Computed values

Crystal	Space group	Method	Remark	Anisotropy factor κ$_{lat}$(max)/κ$_{lat}$(min) at room temperature from the BTE with the r2SCAN meta-GGA	r2SCAN BTE phonon thermal conductivity κ$_{ph}$ in the direction of poorest heat conduction at room temperature [W/(m·K)]	Isotropic average of the lattice thermal conductivity tensor at room temperature (Boltzmann transport, r2SCAN meta-GGA) [W/(m·K)]	Average lattice thermal conductivity at room temperature for a grain size of 20 nm (r2SCAN) [W/(m·K)]
orthorhombic Hf$_{3}$CuN	Cmcm	Boltzmann equation in r2SCAN	without scattering by electrons; metallic, and in good metals electrons carry most of the heat; the lattice part leaves out scattering by electrons, so may be too high	1.82	6.28	9.55	3.48